First-principles data

## Mo₄Se₅Te₃ (Pm, No. 6)
rev-vdW-DF2 results
cell volume V: 269.2 Å³
number of formula units Z: 1

## SrCaPd4P4 (Cmmm)
PET-OMAD-S (machine-learned potential) results
cell volume V: 334.5 Å³
number of atoms in the cell: 20
volume per atom: 16.72 Å³